Calculations on Ca12Ni2Sb3 (I4/mmm) with DFT (r2SCAN) yield a cell volume (34 atoms) of 1026 Å³ and a volume per atom of 30.19 Å³.
Calculations on rhombohedral BaSrAsBr (R3m, No. 160) with r2SCAN+rVV10 yield a unit cell volume (hexagonal axes) of 422.9 Å³ and a number of formula units Z of 3.